We ran r²SCAN on LiVO2(TeO3) (P212121) (remark: without LO-TO splitting) and found that its highest Γ-point phonon frequency is 956 1/cm.